RaBaS₂ (R-3m) was studied in HSE, where its computed bandgap equals 3.23 eV. Ga2AlP2As (P3m1) was studied in HSE06@PBE, where its computed bandgap equals 2.15 eV. Within HSE, ScAl3O6 (P1) is found to have a computed bandgap of 6.02 eV. Within DD-r2SCANH with spin-orbit coupling, NaBrF₄ (I4/mcm) is found to have a computed bandgap of 7.36 eV. zinc-blende HgSe ((001) in-plane biaxial strain of -0.75%) was studied in HSE, where its computed bandgap equals 0.00 eV. Measurements on unstrained HgSe (F-43m) find a band gap of 0.0 eV (zero-gap material). ordered KMgSb₀.₅P₀.₅ (Imma) was studied in r²SCAN, where its computed bandgap equals 2.07 eV. Be (P6₃/mmc) (at 2.5 gigapascals) was studied in PBE+D3, where its computed bandgap equals 0.00 eV. As measured, Be (P63/mmc) at ambient pressure has a band gap of 0 eV (a metal, no gap). Within HSE, Na₆MgO₄ (P6₃mc) is found to have a computed bandgap of 3.75 eV.